orthorhombic AuHfN in Pmmn, #59
functional: r2SCAN
elastic constant C$_{11}$: 211 GPa
elastic constant C$_{12}$: 198 GPa
elastic constant C$_{13}$: 87.1 GPa
elastic constant C$_{22}$: 266 GPa
elastic constant C$_{23}$: 114 GPa
elastic constant C$_{33}$: 149 GPa